r2SCAN run on BiIn3Se2Te4 in Imm2, no. 44 finished: unit cell volume = 590.2 Å³, number of formula units Z = 2
r2SCAN run on CaNi5 in P63mc, no. 186 finished: unit cell volume = 156.6 Å³, number of formula units Z = 2
PBE run on AuAgAl in R3m finished: cell volume V (hexagonal axes, 9 atoms) = 156.0 Å³
LAK run on Ir2PtNiSi4 in Pm, no. 6 finished: cell volume = 113.7 Å³, number of atoms in the cell = 8
r2SCAN+rVV10 run on Sr4AlGa3O10 in Fmm2 finished: unit cell volume = 944.4 Å³, number of formula units Z = 4, volume per atom = 13.12 Å³
PBEsol run on purple plague (AuAl2) finished: volume of the conventional unit cell (Z = 4) = 216.4 Å³
vdW-DF3-opt2 run on PbAl2O4 in Ama2, no. 40 finished: unit-cell volume = 398.2 Å³, number of atoms in the cell = 28
PET-OMAD-S (machine-learned potential) run on CsPbBr3 in Amm2, no. 38 finished: volume of the unit cell = 782.8 Å³, number of formula units Z = 4, volume per atom = 39.14 Å³
RPBE run on rhombohedral LiNbO3 in R3c, no. 161 finished: unit-cell volume (hexagonal axes) = 339.0 Å³, number of formula units Z = 6, volume per atom = 11.30 Å³
PET-OMAD-S+D3(BJ) (machine-learned potential) run on In2Al4AsPSb4 in P3m1, no. 156 finished: cell volume = 326.1 Å³, number of formula units Z = 1
TPSS run on InSc3O6 in Cm finished: unit cell volume = 251.4 Å³, number of atoms in the cell = 20
r2SCAN run on Sr3Sn4 in Cmcm, no. 63 finished: unit-cell volume (Z = 4) = 931.8 Å³
r2SCAN run on SrMg9In3 in C2/m, no. 12 finished: unit cell volume = 636.0 Å³, number of atoms in the cell = 26
r2SCAN run on Li4CuF6 in C2/m finished: unit-cell volume = 207.9 Å³, number of atoms in the cell = 22
r2SCAN run on Mo3Ru in Pm-3n, no. 223 finished: unit cell volume (Z = 2) = 121.8 Å³
HSE06 run on PtAu5 in Cmmm finished: volume of the conventional unit cell = 205.5 Å³, number of formula units Z = 2